Compound & Space group & Method & Lowest ω$_{opt}$(Γ) (< 0 if imaginary) [cm-1] & Coefficient of linear expansion at room temperature averaged over the three principal axes [ppm/°C] & Gruneisen gamma at room temperature & Isobaric heat capacity C$_p$ at room temperature [J/(mol K)] & Entropy at 298.15 K [J/(mol K)] \\
\hline
Ag$_3$NbSe$_2$Te$_2$ & Cmm2, no. 35 & PET-OMAD-S (machine-learned potential) & 39.51 & 14.07 & 0.768 & 193.36 & 336.40 \\
RuIn$_2$ & Fddd, no. 70 & PET-OMAD-S (machine-learned potential) & 41.07 & 12.65 & 2.184 & 73.80 & 113.67 \\